Simulation summary

| compound | space group | method | result |
|---|---|---|---|
| NiPdO2 | I4122 | PET-OMAD-S (machine-learned potential) | unit cell volume 174.7 Å³; number of atoms in the cell 16; volume per atom 10.92 Å³ |
| GaAlAs2 | Pmm2 | r²SCAN | unit cell volume 273.8 Å³; number of formula units Z 3; volume per atom 22.82 Å³ |